DFT results

r2SCAN predicts that CaYNiGa3 in P-4m2 has a bulk modulus of 69 GPa.
r2SCAN gives Y4GeSiS2 in I-4m2 (remark: metallic, and in good metals electrons carry most of the heat) an electronic thermal conductivity by Wiedemann Franz at 300 K (PBEsol) of 22 W/(m K), a bulk over shear modulus of 1.43, a longitudinal sound speed of 5.73 km/s, a transverse sound speed of 3.45 km/s, a mean sound speed of 3.81 km/s, a Debye temperature of 397 K and a minimum lattice thermal conductivity of 0.86 W/(m K).
r2SCAN with spin–orbit coupling gives AlCdSbSe in R3m (remark: The undoped crystal's own electrons and holes change the coefficient by 10 μV/K or more up to 10¹⁸ per cm³ at 900 K, and the second set's often at heavier doping and lower temperature too. Those values hang on the gap, and on giving electrons and holes the same relaxation time. r2SCAN usually makes a gap too narrow. HSE06 gives these bands a gap of 1.06 eV) a undoped conductivity over relaxation time (a, 600 K) of 0.0018 ×10¹⁸ per Ω m s, a undoped conductivity over relaxation time (a, 900 K) of 0.037 ×10¹⁸ per Ω m s, a undoped conductivity over relaxation time (c, 600 K) of 0.0017 ×10¹⁸ per Ω m s and a undoped conductivity over relaxation time (c, 900 K) of 0.035 ×10¹⁸ per Ω m s.
r2SCAN predicts that SrAg2P4O12 in P4/nbm has a bulk modulus of 77 GPa.
optB86b-vdW gives a neutral phosphorus vacancy defect (site 3 of 4) in ordered In0.25Al0.75P in R3m (32-atom cell) (remark: doubtful: the moment doesn't fit the electron count, so bands are partly filled on this k-mesh) a calculated gap between filled and empty levels of 0.000 eV.
r2SCAN predicts that CoMn3P4 in Pm has a states at the Fermi level of 0.23 per eV per atom.
r2SCAN with spin–orbit coupling predicts that holes in CaF7Nb in P21/m has a Seebeck coefficient at 300 K (doping 1e+18 per cm³) of 705 μV/K, a Seebeck coefficient at 300 K (doping 1e+19 per cm³) of 507 μV/K, a Seebeck coefficient at 300 K (doping 1e+20 per cm³) of 311 μV/K and a Seebeck coefficient at 300 K (doping 1e+21 per cm³) of 132 μV/K.
HSE06 gives a substitutional platinum impurity at the silicon site in non-crystalline LaSiO (atomic ratio La:Si:O = 18.2:18.2:63.6) (mean over sites) (remark: this method missed its lab check; a learned potential made the glass; often inside a band) a vertical level above valence band (charge 0 to +1) of -0.04 eV, a vertical level below conduction band (charge 0 to +1) of 5.88 eV, a vertical level above valence band (charge -2 to -3) of 6.50 eV and a vertical level below conduction band (charge -2 to -3) of -0.62 eV.